r2SCAN meta-GGA run on Ir2CrSi (I4/mmm) finished: magnitude of the Cr spin magnetic moment with spin-orbit coupling = 2.54 Bohr magnetons
r²SCAN+rVV10 run on FrAgUSe₃ (Cmcm, #63) finished: magnitude of the U spin magnetic moment with spin-orbit coupling = 1.88 Bohr magnetons, total spin magnetization with SOC = 1.89 μB per formula unit
r2SCAN meta-GGA run on ScCoSn (P4/nmm, #129) finished: magnitude of the Co spin magnetic moment with spin-orbit coupling = 1.41 Bohr magnetons
r²SCAN+U run on NiSnTeO6 (P-31c) finished: magnitude of the Ni spin magnetic moment with spin-orbit coupling = 1.76 Bohr magnetons
r²SCAN+U run on tetragonal bismuth cobaltite (P4mm, #99) finished: magnitude of the Co spin magnetic moment with spin-orbit coupling = 2.72 Bohr magnetons
r²SCAN+U+rVV10 run on InVSbF6 (P3) finished: magnitude of the V spin magnetic moment with spin-orbit coupling = 2.22 Bohr magnetons, total spin magnetization with SOC = 3.00 μB per formula unit
r²SCAN+U+rVV10 run on MnIrCl6 (C2) finished: magnitude of the Mn spin magnetic moment with spin-orbit coupling = 4.35 Bohr magnetons, total spin magnetization with SOC = 4.16 μB per formula unit
r²SCAN+rVV10 run on Tl₂Sc₂USe₆ (C2/m, #12) finished: magnitude of the U spin magnetic moment with spin-orbit coupling = 1.84 Bohr magnetons, total spin magnetization with SOC = 1.89 μB per formula unit
r2SCAN meta-GGA run on CmIr₃P (I4mm, #107) finished: size of the spin moment μ_S per curium atom with spin-orbit interaction included = 6.54 Bohr magnetons, total spin magnetization with SOC = 6.57 μB per formula unit
r2SCAN meta-GGA run on Sc6Hf3Zr (P21/m) finished: magnitude of the Zr spin magnetic moment with spin-orbit coupling = 0.23 Bohr magnetons
r²SCAN+U run on SrCuAtO₆ (P312, #149) finished: magnitude of the Cu spin magnetic moment with spin-orbit coupling = 1.00 Bohr magnetons, magnitude of the O spin magnetic moment with spin-orbit coupling = 0.15 Bohr magnetons
r2SCAN meta-GGA run on Sc₂FeAu (P4/mmm, #123) finished: magnitude of the Sc spin magnetic moment with spin-orbit coupling = 0.32 Bohr magnetons, magnitude of the Fe spin magnetic moment with spin-orbit coupling = 2.27 Bohr magnetons, total spin magnetization with SOC = 1.04 μB per formula unit